Formula  Symmetry  Functional  Result
monoclinic SnGa3LaS7  P21/c  r2SCAN  electron occupation of the 5s subshell per tin atom 1.9; centroid of the occupied Sn 5s PDOS (E_VBM = 0) -4.74 eV; electron occupation of the 5p subshell per tin atom 1.6; electron occupation of the 3p subshell per sulfur atom 4.7; centroid of the occupied S 3p PDOS (E_VBM = 0) -2.45 eV
triclinic CoLa8BaSi6O26  P1  r2SCAN+U  electron occupation of the 3d subshell per cobalt atom 7.1; centroid of the occupied Co 3d PDOS (E_VBM = 0) -2.25 eV; electron occupation of the 3p subshell per silicon atom 0.9; centroid of the occupied Si 3p PDOS (E_VBM = 0) -3.90 eV; electron occupation of the 2p subshell per oxygen atom 5.0; centroid of the occupied O 2p PDOS (E_VBM = 0) -2.21 eV
tetragonal Rh2LaBaN2  P-4m2  r2SCAN  electron occupation of the 5p subshell per barium atom 5.9; occupied Ba 5p band center relative to the Fermi level -13.19 eV; electron occupation of the 5d subshell per lanthanum atom 1.7; occupied La 5d band center relative to the Fermi level -2.74 eV; electron occupation of the 4f subshell per lanthanum atom 0.2; occupied La 4f band center relative to the Fermi level -2.10 eV
cubic SnRhNiMn  F-43m  r2SCAN  electron occupation of the 5s subshell per tin atom 1.4; occupied Sn 5s band center relative to the Fermi level -8.95 eV; electron occupation of the 5p subshell per tin atom 3.1; occupied Sn 5p band center relative to the Fermi level -4.39 eV